DFT results

DFT-PBEsol run on CoFe [P4/nmm] finished: volume of the unit cell (4 atoms) = 43.19 Å³, volume per atom = 10.80 Å³
DFT-PBE run on LiCoSi2 [Cmcm] finished: volume of the conventional unit cell (16 atoms) = 205.8 Å³
r2SCAN+rVV10 run on GeSi2H [P-3m1] finished: volume of the unit cell (Z = 2) = 148.2 Å³, volume per atom = 18.53 Å³
EAM (force field) run on CoPt5 [Cmmm] finished: conventional cell volume = 171.8 Å³, number of formula units Z = 2
SOGGA11 run on Ag2PtCuAl2 [C2] (remark: doubtful: the cells may differ in a second way, such as a distortion that only some of them made, so their differences needn't come from the stated change) finished: unit cell volume (Z = 2) = 194.3 Å³, volume per atom = 16.19 Å³
DFT-r2SCAN run on B4P4N4Se3 [Cm] finished: volume of the conventional unit cell (60 atoms) = 1325 Å³
DFT-HSE06 run on ScAgW2O8 [I-4m2] finished: unit cell volume (24 atoms) = 335.0 Å³, volume per atom = 13.96 Å³
r2SCAN+rVV10 run on Rb2AmCl6 [I4/m] finished: unit cell volume (Z = 2) = 538.2 Å³
PBE+D3(BJ) run on LiInBr4 [P3m1] finished: volume of the unit cell (Z = 1) = 152.7 Å³
DFT-r2SCAN run on MgTi2Se4 [Fd-3m] finished: unit cell volume (Z = 8) = 1295 Å³
DFT-PBE run on PbTiO2S [P4/mmm] finished: unit-cell volume (Z = 1) = 78.51 Å³
r2SCAN+rVV10 run on K2ZrTe3 [C2/m] finished: cell volume V = 835.2 Å³, number of atoms in the cell = 24
DFT-r2SCAN run on SrPtO3 [Cmcm] finished: unit cell volume (20 atoms) = 249.2 Å³
DFT-PBE run on K3HoV2Se8 [P2_1] finished: unit-cell volume (Z = 2) = 852.9 Å³, volume per atom = 30.46 Å³
PET-MAD-S 1.6 (machine-learned potential) run on W2Mo3N5 [P-6m2] finished: volume of the conventional unit cell (10 atoms) = 101.1 Å³, volume per atom = 10.11 Å³
r2SCAN+rVV10 run on BiPS4 [Ibca] finished: unit-cell volume (Z = 16) = 2290 Å³
r2SCAN+rVV10 run on La2I3 [C2/m] finished: cell volume = 806.8 Å³, number of atoms in the cell = 20
SCAN+rVV10 run on TaFeSb [P6_3mc] finished: unit-cell volume = 99.48 Å³, number of atoms in the cell = 6, volume per atom = 16.58 Å³
DFT-HSE06 run on Ag4CdHgSn2S4Se4 [P1] finished: cell volume V = 423.5 Å³, number of formula units Z = 1, volume per atom = 26.47 Å³
DFT-PBE run on heazlewoodite (Ni3S2) finished: unit cell volume (hexagonal axes, Z = 3) = 202.4 Å³, volume per atom = 13.49 Å³
DFT-r2SCAN run on Pt2AuZn5 [I4/mmm] finished: unit cell volume = 233.9 Å³, number of formula units Z = 2
MS-B86bl run on V6RhNi [Pm-3] finished: cell volume V = 104.1 Å³, number of formula units Z = 1
r2SCAN+rVV10 run on CsZnAs [P6_3/mmc] finished: unit cell volume (Z = 2) = 180.4 Å³
WC run on W3Sn [Pm-3n] finished: volume of the conventional unit cell = 132.6 Å³, number of atoms in the cell = 8